## TiN(100) (Fm-3m) on VN(100) (Fm-3m)
r²SCAN+rVV10 results
work of separation W_sep: 3.04 J m-2
shortest interfacial contact distance: 2.03 Å
work function difference (TiN minus VN): -0.969 eV

## Pm-3m BaMoO3(100) on C2/c Ba2ZnO3(001)
r²SCAN+rVV10 results
remark: this method failed a lab check: work of separation
work of separation W_sep: 2.36 J m-2

## Mg(10-10) (P6₃/mmc) on Ti₃B₄(001) (Immm)
r²SCAN+rVV10 results
work of separation W_sep: 1.81 J m-2
shortest interfacial contact distance: 2.70 Å
work function difference (Mg minus Ti₃B₄): -0.19 eV

## TiSi₂(111) (Fddd) on Pt₂Si₃(10-10) (P6₃/mmc)
r²SCAN+rVV10 results
work of separation W_sep: 2.23 J m-2
shortest interfacial contact distance: 2.37 Å
work function difference (TiSi₂ minus Pt₂Si₃): -0.39 eV

## BeF₂(10-11) (P3₁21) on CsF(100) (Fm-3m)
r²SCAN+rVV10 results
work of separation W_sep: 0.628 J m-2
shortest interfacial contact distance: 1.48 Å

## Pmn21 Ag3AsS4(110) on R-3m ScAlCO(01-12)
r²SCAN+rVV10 results
work of separation W_sep: 1.38 J m-2
shortest interfacial contact distance: 1.83 Å
interfacial dipole shift: 1.43 eV

## Mo(110) on top of rock salt-structured TiC(001)
r²SCAN+rVV10 results
work of separation W_sep: 3.89 J m-2
min(W_sep, 2γ_metal): 3.89 J m-2
Young's contact angle: 81.2 °
equilibrium interfacial distance d0: 1.54 Å

## PdCoO₂(01-12) (R-3m) on W₂C(101) (Pbcn)
r²SCAN+rVV10 results
work of separation W_sep: 3.22 J m-2
shortest interfacial contact distance: 1.94 Å
work function difference (PdCoO₂ minus W₂C): 0.71 eV

## MoSe₂(0001) (P6₃/mmc) on SrMg₂Sb₂(10-11) (P-3m1)
r²SCAN+rVV10 results
work of separation W_sep: 0.365 J m-2
shortest interfacial contact distance: 2.82 Å
interfacial dipole shift: 0.369 eV

## Cu₂SnTe₃(121) (Imm2) on CaCO₃(10-11) (R-3c)
r²SCAN+rVV10 results
remark: this method failed a lab check: work of separation
work of separation W_sep: 0.382 J m-2

## Re(0001) (P6₃/mmc) on NbIr(101) (P4/mmm)
r²SCAN+rVV10 results
work of separation W_sep: 5.50 J m-2
shortest interfacial contact distance: 2.70 Å
work function difference (Re minus NbIr): 0.55 eV

## TiN(100) (Fm-3m) on TiNiSn(100) (F-43m)
r²SCAN+rVV10 results
remark: this method failed a lab check: work of separation
work of separation W_sep: 1.98 J m-2

## NaInSe₂(10-14) (R-3m) on Ga₂Te₅(101) (I4/m)
r²SCAN+rVV10 results
work of separation W_sep: 0.33 J m-2
shortest interfacial contact distance: 2.50 Å
interfacial dipole shift: -0.90 eV

## Si₂CN₄(100) (Aea2) on RuSi(100) (P2₁3)
r²SCAN+rVV10 results
work of separation W_sep: 1.61 J m-2
shortest interfacial contact distance: 1.83 Å
interfacial dipole shift: 0.45 eV

## Cu(100) (Fm-3m) on Ni₃Si(100) (Pm-3m), coincidence cell 2
r²SCAN+rVV10 results
work of separation W_sep: 5.10 J m-2
shortest interfacial contact distance: 2.49 Å
work function difference (Cu minus Ni₃Si): -0.375 eV

## SrO(100) (Fm-3m) on Y₃GaO₆(110) (Cmc2₁)
r²SCAN+rVV10 results
work of separation W_sep: 1.12 J m-2
shortest interfacial contact distance: 2.23 Å
interfacial dipole shift: -0.615 eV